DFT results

compound, symmetry, case, method, remark, result, lab value
monoclinic AuGaS2, "Cc, monoclinic", at 300 kelvin, r2SCAN meta-GGA, -, median speed of the phonons responsible for heat conduction along the easiest heat-flow direction 1.5 km/s; median heat-carrier lifetime in the most thermally conductive direction 39 ps, -
monoclinic SrCa7Mn8O23, "Pm, monoclinic", -, HSE06 hybrid DFT, -, maximum magnitude of the atomic-sphere moment μ(Mn) 2.94 μ_B, -
CsW(PO4)2, C2/m, -, r2SCAN+U, -, average atomic basin volume of cesium from Bader analysis 36.9 Å3; average atomic basin volume of tungsten from Bader analysis 9.5 Å3; average atomic basin volume of phosphorus from Bader analysis 2.9 Å3; average atomic basin volume of oxygen from Bader analysis 16.3 Å3, -
Sr3AlP3, Cmce, -, r2SCAN+rVV10 with HSE06 band edges, -, Fermi-level limit for hole doping measured upward from the top of the valence band 0.02 eV; E_C − E_F at the n-type dopability limit -0.17 eV, -
Ni2HfGe, Cmcm, -, r2SCAN meta-GGA, -, N(E_F) 0.58 per eV per atom, -
monoclinic ZrGe2O6, "C2/c, monoclinic", self-trapped hole (STH), r2SCAN meta-GGA, -, polaron self-trapping energy 0.86 eV; level position above the VBM 2.84 eV; lattice distortion energy 1.95 eV; hopping barrier 0.32 eV, -
rhombohedral PrPaC2(01-18) surface, "R-3m, rhombohedral", -, r2SCAN meta-GGA, -, surface energy 1.41 J/m^2, -
CaYAl3O7, Cmm2, -, r2SCAN meta-GGA, -, E_hull 34 meV per atom; cohesive energy E_c 6.50 eV atom⁻¹; crystal density 3.59 g cm⁻³, -
tetragonal Cd4OF6, "P42/nmc, tetragonal", -, r2SCAN meta-GGA, -, mean vibrational wavenumber of the Cd sublattice 133 cm^-1; mean vibrational wavenumber of the O sublattice 425 cm^-1; mean vibrational wavenumber of the F sublattice 260 cm^-1, -
monoclinic B2Br3I3, "Pm, monoclinic", under an applied pressure of 6 GPa, DD-RSH-CAM, -, calculated E_g^dir 3.912 eV, -
hcp cobalt metal(20-21) surface, -, -, r2SCAN meta-GGA, -, electron work function 4.70 eV, Co (P63/mmc): work function 5 eV (approximate mid-value of reported values)
monoclinic Ag2Ga2Te3Se, "C2, monoclinic", "Ag_{Ga} defect, at the defect's most favorable μ limit", r2SCAN+rVV10 with HSE06 band edges, -, defect formation enthalpy with the Fermi energy at midgap 0.87 eV, -
orthorhombic MoNi4P, "Pmma, orthorhombic", -, r2SCAN meta-GGA, -, E_f -0.24 eV atom⁻¹, -
cubic ScMgAuZn, "F-43m, cubic", -, r2SCAN meta-GGA, -, unscreened Drude plasma frequency ħω_p 5.48 eV; lowest plasmon excitation energy 12.60 eV; plasmonic quality factor −ε_1/ε_2 at 633 nm 0.62; solar absorptance of an opaque sample 37 %; VLT (10 nm film) 48 %; average interband ε₂ between 800 and 2500 nm 38, -
cubic Mg3Ir2Si, "Fd-3m, cubic", -, r2SCAN meta-GGA, -, density of states at the Fermi energy including spin-orbit interaction 0.24 per eV per atom; cohesive energy including spin-orbit coupling 4.33 eV atom⁻¹, -
cubic SrAg4F12, "Im-3m, cubic", -, r2SCAN meta-GGA, -, principal component of the electric field gradient at the silver site 0.99 ×10²¹ V/m²; Ag quadrupolar asymmetry parameter η_Q 0.00; principal component of the electric field gradient at the strontium site 0.00 ×10²¹ V/m²; principal component of the electric field gradient at the fluorine site 20.9 ×10²¹ V/m²; F quadrupolar asymmetry parameter η_Q 0.17, -
MgZrTi, P4/nmm, -, r2SCAN meta-GGA, -, mean atoms-in-molecules (AIM) charge on Mg 0.53 e; mean atoms-in-molecules (AIM) charge on Zr -0.66 e, -
monoclinic AgPdCl6, "C2/c, monoclinic", -, HSE06 hybrid DFT, -, calculated band-gap energy 1.27 eV, -
orthorhombic ZnSnSCl2, "Cmcm, orthorhombic", under uniaxial strain of +0.8% in the [001] direction, r2SCAN+rVV10, -, a-axis lattice constant 3.788 Å; b 12.87 Å; c lattice constant 9.191 Å; crystal density 4.256 g cm⁻³; mean nearest-neighbour (NN) spacing 2.513 Å; minimum first-shell coordination distance d_min of Sn 2.626 Å, -
tetragonal SrLaMg2Ru, "P4/mmm, tetragonal", -, r2SCAN meta-GGA, -, magnitude of e²qQ/h at the La site 102 MHz; highest nuclear quadrupole resonance frequency of lanthanum 21.8 MHz; principal component of the electric field gradient at the magnesium site -3.04 ×10²¹ V/m²; Mg quadrupolar asymmetry parameter η_Q 0.22; magnitude of e²qQ/h at the Mg site 14.6 MHz; highest nuclear quadrupole resonance frequency of magnesium 4.35 MHz, -
HfAuB4, P6/mmm, -, HSE06 hybrid DFT, -, calculated band-gap energy 0.00 eV, -
monoclinic BaRh2(SeO3)4, "P2/c, monoclinic", -, r2SCAN meta-GGA, -, effective mass of holes in the b direction 4.1 m0; valence-band hole effective mass at an angle of 5° to a 4.2 m0; effective mass of holes at 5° to the ab-plane normal 19 m0, -
trigonal bismuth triselenide (Bi2Se3), "P31c, trigonal", -, HSE06 hybrid DFT, -, calculated band-gap energy 1.31 eV, "Bi2Se3 (tetradymite, R-3m): band gap 0.27 eV (298 K)"
tetragonal Gd5Mg3, "P4/mmm, tetragonal", -, r2SCAN meta-GGA, -, average atomic basin volume of gadolinium from Bader analysis 30.2 Å3; average atomic basin volume of magnesium from Bader analysis 29.2 Å3, -
film of Cu(100) on monoclinic HfZrO4(001) [ferroelectric hafnia (100)], -, -, r2SCAN+rVV10, -, shortest interatomic distance across the interface 2.03 Å; interface dipole Δ 0.20 eV, -
tetragonal HgCd3Te4(001) surface, "P-4m2, tetragonal", "outermost layer half a layer of Hg, subsurface Te, from the bulk band edges", HSE06 hybrid DFT, -, surface IP 5.41 eV, -
tetragonal NiPd4Pt4, "I4/mmm, tetragonal", -, r2SCAN meta-GGA, -, "unsigned on-site spin magnetic moment (Ni, w/ SOC) 1.04 μ_B; unsigned on-site spin magnetic moment (Pd, w/ SOC) 0.20 μ_B; unsigned on-site spin magnetic moment (Pt, w/ SOC) 0.30 μ_B; total spin moment (SOC included) 2.86 μB per formula unit", -
orthorhombic OsRh2Ir3, "Cmmm, orthorhombic", -, r2SCAN meta-GGA, -, bulk elastic modulus 352 GPa, -
monoclinic Tl3YAc2Se6, "C2/m, monoclinic", -, r2SCAN+rVV10, -, minimum yttrium–selenium bond distance d_min 2.89 Å; minimum actinium–selenium bond distance d_min 3.09 Å; minimum thallium–selenium bond distance d_min 3.28 Å, -
RuPtAl2, P4/mmm, -, GGA-PBEsol, -, bulk elastic modulus 218 GPa, -
V8C7, P4332, -, r2SCAN meta-GGA, without LO-TO splitting, top zone-centre optical mode 811 cm^-1, -
tetragonal RuZn3, "I4/mmm, tetragonal", -, r2SCAN meta-GGA, -, "single-axis rms displacement u_rms (Ru, 0 K) 0.035 Å; single-axis rms displacement u_rms (Zn, 0 K) 0.042 Å", -